## ZrTiPd2Si4 in P4mm
PET-OMAD-S (machine-learned potential) results
unit cell volume: 121.2 Å³
number of formula units Z: 1